At the BEEF-vdW level, SrCa₂Ag₂Zn (#12) (remark: doubtful: it includes the strain energy of another functional's geometry) shows a Ca₃Ag₂Zn–Sr₃Ag₂Zn mixing energy (Cmmm endmembers as reference) of 12.65 meV/atom.